[DFT-r2SCAN] LaCuSnS3 (Pnma): r2SCAN band gap without spin-orbit coupling = 1.18 eV
[DFT-r2SCAN] NaP4N7 (Pmn21, #31): r2SCAN band gap without spin-orbit coupling = 4.90 eV